DFT results

When CaHfSb₂ in R3̄m is calculated with r2SCAN+rVV10, the volume is 27.6 Å³ per atom.

When Rb₂Ba₂NpO₆ in C2/m is calculated with r2SCAN+U, the energy above hull is 21 meV/atom and the density is 5.31 g/cm³.

When Ba2CeGeO6 in Fm-3m is calculated with HSE06 hybrid DFT, the computed least direct gap is 3.86 eV and the computed band gap with spin-orbit coupling is 3.79 eV.

When Ni₂Pd₅ in C2/c is calculated with r2SCAN meta-GGA, the energy of formation is 0.03 eV per atom.